Calculated properties

r2SCAN+U predicts that a (100)-oriented surface of K₂V₃O₈ fresnoite (outermost layer O, subsurface K) has an energy of occupied surface states above the valence band maximum of 0.21 eV and a mean tensile surface stress (τ11 + τ22)/2 of 0.9 N/m.
DFT (r2SCAN) predicts that Mg₈Pt₂Ag intermetallic in C2/m has an interband part of Im ε(ω) at a photon energy of 0.5 eV of 111, an interband part of Im ε(ω) at a photon energy of 0.75 eV of 59, an interband part of Im ε(ω) at a photon energy of 1 eV of 48, an interband part of Im ε(ω) at a photon energy of 1.25 eV of 33, an interband part of Im ε(ω) at a photon energy of 1.5 eV of 25 and an interband part of Im ε(ω) at a photon energy of 2 eV of 13.
DFT (r2SCAN) predicts that BaIr2In2 in I4/mmm has a Ba-5d N(EF) per eV per Ba atom of 0.24, an Ir-5d N(EF) per eV per Ir atom of 0.52, an In-5s N(EF) per eV per In atom of 0.053 and an In-5p N(EF) per eV per In atom of 0.35.
vdW-DF3-opt1 gives strontium trisulfide (SrS₃) in Aea2 (+1.2% biaxial strain in the (001) plane) (remark: doubtful: the result may have an error that comes from the set-up or the analysis) an electron band mass of 0.83 m_0.
DFT (r2SCAN) gives the barium aluminum nitride Ba₃Al₂N₄ in C2/c an rms vibrational amplitude of Ba in the a direction at 298 K of 0.109 Å, a Ba rms displacement from equilibrium along b, ⟨u_b²⟩^(1/2), at 298 K of 0.112 Å, a √⟨u_c²⟩ of Ba at 298 K of 0.113 Å, an rms vibrational amplitude of Al in the a direction at 298 K of 0.080 Å, an Al rms displacement from equilibrium along b, ⟨u_b²⟩^(1/2), at 298 K of 0.072 Å and a √⟨u_c²⟩ of Al at 298 K of 0.075 Å.
hybrid DFT (HSE06) predicts that C₆H₃N₃O₉ in P2₁ has a theoretical smallest direct band-gap energy Eg,dir of 3.38 eV and a bandgap calculated with spin–orbit coupling (SOC) of 3.32 eV.
DFT (r2SCAN) predicts that Hf on Y's site next to Si on Y's site in cubic Y2O3 in Ia-3 has a metastable (+2/+1) thermodynamic transition level above the valence band edge of 4.00 eV and a metastable (+1/0) thermodynamic transition level above the valence band edge of 3.23 eV.
r2SCAN+U predicts that the cesium barium plutonium oxide Cs₃Ba₂PuO₆ in C2/m has a volume of 21.8 Å^3/atom.